Calculated properties

1. tetragonal SiS2 [I-42d], Cr substituting for Si, 1 in 8: HSE06 energy of substitution 2.62 eV
2. CaZnIn5 [#123], Sn_Zn defect, 1 in 4: HSE06 energy of substitution 0.47 eV
3. GeS2 [I-42d], Ti substituting for Ge, 1 in 10: r2SCAN+D3(BJ)-ATM energy of substitution -2.34 eV
4. Mg3Zr2Ga3 [Pmmm], Li substituting for Mg (site 1 of 3), 1 in 12: r2SCAN energy of substitution -0.04 eV